Simulation summary

According to r2SCAN, URe2 [Cmcm, No. 63] has a density of states at the Fermi energy of 1.19 per eV per atom.
At the r2SCAN level, Zr5Rh6Zn [Immm, No. 71] shows an imaginary part of the interband dielectric function at 3 eV of 16 and an imaginary part of the interband dielectric function at 5 eV of 14.
According to HSE06 with spin–orbit coupling, holes in ordered BeTe0.6Se0.4 [I-4m2, No. 119] has a maximum S²σ/τ at room temperature of 4.3 ×10¹⁰ W/(m K² s), a maximum S²σ/τ at 600 K of 15 ×10¹⁰ W/(m K² s) and a maximum S²σ/τ at 900 K of 27 ×10¹⁰ W/(m K² s).
At the r2SCAN and r2SCAN+rVV10 level, Al5Sb3Te3 [Pmm2] (remark: signs depend on the cell's orientation) shows a linear electrooptic coefficient r13 (electronic only) of -2.73 pm/V, a linear electrooptic coefficient r51 (electronic only) of -2.74 pm/V, a linear electrooptic coefficient r42 (electronic only) of 2.52 pm/V, a linear electrooptic coefficient r23 (electronic only) of 2.51 pm/V and a linear electrooptic coefficient r33 (electronic only) of -0.73 pm/V.
At the LDA level, VNb [Fd-3m] shows an atomic volume of 15.1 Å^3/atom.
According to r2SCAN with HSE06 band edges, interstitial Cu in sulvanite-type Cu3TaS4 [P-43m] (in the growth that favours it most) (remark: further charges may be stable) has a formation energy with the Fermi level at midgap of 1.07 eV.
According to r2SCAN+rVV10, sumanene (C21H12) has an electron DOS effective mass of 7.6 m₀, an effective density of states for electrons at room temperature of 5.3e+20 cm^-3, an energy offset of the second conduction band from the first of 0.00 eV, a hole effective mass of 7.5 m₀, a valence-band density-of-states effective mass of 12 m₀ and a valence-band effective DOS at room temperature of 1.1e+21 cm^-3.
According to r2SCAN, a (001) slab of LaAgTiO4 [P4/nmm, No. 129] (outermost layer Ag, subsurface O) has a surface formation energy of 0.52 J/m2.
At the r2SCAN level, Ba3Ta4O12 [Im-3m, No. 229] shows a bulk modulus B0 of 204 GPa.
According to r2SCAN, Ge3Se4 [C2/m] has a real dielectric function ε1(633 nm) of 13 and an ε2 at 633 nm of 11.
At the r2SCAN+rVV10 level, RbDy2CuSe4 [Cmcm, No. 63] (at 300 K) shows a κph of 2.2 W m⁻¹ K⁻¹, a lattice contribution to thermal conductivity in the isotopically pure limit of 2.2 W m⁻¹ K⁻¹, a lattice thermal conductivity at a crystallite size of 100 nm of 1.6 W m⁻¹ K⁻¹, a lattice heat diffusivity of 1.4 mm²/s, a volumetric specific heat at constant volume of 1.56 MJ/(m³ K) and a Cv-weighted anharmonic phonon linewidth as % of frequency of 2.0.
At the r2SCAN level, FeCo6 [C2/m] shows an elastic tensor component C11 of 402 GPa, an elastic tensor component C12 of 78.8 GPa, an elastic tensor component C13 of 135 GPa, an elastic tensor component C22 of 381 GPa, an elastic tensor component C23 of 151 GPa and an elastic tensor component C33 of 327 GPa.